DFT results

Formula	Space group	Case	Theory	Remark	Result
rhombohedral ZrNb3O6	R-3	p-type conduction	HSE06 with spin–orbit coupling	-	max. power factor/τ (T = 300 K) 7.1 ×10¹⁰ W/(m K² s); max. power factor/τ (T = 600 K) 13 ×10¹⁰ W/(m K² s); max. power factor/τ (T = 900 K) 14 ×10¹⁰ W/(m K² s)
MoO3	Cmcm	electrons	HSE06 with spin–orbit coupling	-	max. power factor/τ (T = 300 K) 8.4 ×10¹⁰ W/(m K² s); max. power factor/τ (T = 600 K) 22 ×10¹⁰ W/(m K² s); max. power factor/τ (T = 900 K) 38 ×10¹⁰ W/(m K² s)
tetragonal Cu2GaAlTe4	I-42m	mobile electrons	r2SCAN with spin–orbit coupling	The undoped crystal's own electrons and holes change the coefficient by 10 μV/K or more up to 10¹⁸ per cm³ at 600 K and up to 10¹⁹ at 900 K, and the second set's often at heavier doping and lower temperature too. Those values hang on the gap, and on giving electrons and holes the same relaxation time. r2SCAN usually makes a gap too narrow. HSE06 gives these bands a gap of 0.88 eV	maximum PF/τ at 600 K with a Seebeck coefficient of at least 100 μV/K in magnitude 13 ×10¹⁰ W/(m K² s); maximum PF/τ at 900 K with a Seebeck coefficient of at least 100 μV/K in magnitude 26 ×10¹⁰ W/(m K² s)
monoclinic Zn2Si2As3P	C2	mobile electrons	HSE06 with spin–orbit coupling	-	max. power factor/τ (T = 300 K) 10 ×10¹⁰ W/(m K² s); max. power factor/τ (T = 600 K) 31 ×10¹⁰ W/(m K² s); max. power factor/τ (T = 900 K) 68 ×10¹⁰ W/(m K² s)
triclinic BiInTa2O8	P-1	p-type conduction	r2SCAN with spin–orbit coupling	The holes are so heavy that they may hop rather than move in bands, which the calculation assumes	max. power factor/τ (T = 300 K) 9.0 ×10¹⁰ W/(m K² s); max. power factor/τ (T = 600 K) 10 ×10¹⁰ W/(m K² s); max. power factor/τ (T = 900 K) 10 ×10¹⁰ W/(m K² s)
monoclinic Pb2ZrTiO6	Cm	mobile electrons	r2SCAN with spin–orbit coupling	-	max. power factor/τ (T = 300 K) 10 ×10¹⁰ W/(m K² s); max. power factor/τ (T = 600 K) 28 ×10¹⁰ W/(m K² s); max. power factor/τ (T = 900 K) 39 ×10¹⁰ W/(m K² s)
tetragonal Ba2TeF2	I4/mmm	mobile electrons	r2SCAN with spin–orbit coupling	-	maximum PF/τ at 600 K with a Seebeck coefficient of at least 100 μV/K in magnitude 11 ×10¹⁰ W/(m K² s); maximum PF/τ at 900 K with a Seebeck coefficient of at least 100 μV/K in magnitude 24 ×10¹⁰ W/(m K² s)
cubic Sr2AgBi	Fm-3m	p-type conduction	r2SCAN with spin–orbit coupling	The undoped crystal's own electrons and holes change the coefficient by 10 μV/K or more up to 10¹⁹ per cm³ at 300 K, up to 10²⁰ at 600 K and up to 10²⁰ at 900 K, and the second set's often at heavier doping and lower temperature too. Those values, of which some even have their sign reversed, hang on the gap, and on giving electrons and holes the same relaxation time. r2SCAN usually makes a gap too narrow. HSE06 gives these bands a gap of 0.04 eV	maximum PF/τ at 300 K with a Seebeck coefficient of at least 100 μV/K in magnitude 9.3 ×10¹⁰ W/(m K² s); maximum PF/τ at 600 K with a Seebeck coefficient of at least 100 μV/K in magnitude 46 ×10¹⁰ W/(m K² s)